First-principles data

[Eliashberg theory (on r2SCAN's linear response, with PBEsol's spin-orbit correction)] tetragonal Sc4Te4Se (space group I4/m), spin-orbit: if heavy: intrinsic coherence length ξ0 (r²SCAN, SOC-corrected where applicable) = 2105 nm, r2SCAN λ⟨ω²⟩ with spin-orbit correction where applied = 126 meV²
[GGA-PBEsol] orthorhombic Ba2SnS4 (space group Ama2): enthalpy of formation = -1.48 eV per atom